Calculated properties

DFT (r2SCAN) gives MoN3NaSr (space group Pna21) a ΔHf of -0.8 eV atom⁻¹.
r2SCAN+rVV10 predicts that O7Tl4V2 (space group P63mc) has a computed band gap Eg of 2.9 eV.
DFT (PBE) predicts that Mo2N2V (space group I4/mmm) has a ρ of 8.38 g cm⁻³, a decomposition energy (negative if stable) of 216 meV atom⁻¹, a crystal binding energy relative to isolated atoms of 6.13 eV atom⁻¹ and a density of states at the Fermi level of 0.49 per eV per atom.
r2SCAN+rVV10 predicts that CsCuS (space group Cmcm) has a computed band gap Eg of 1.7 eV.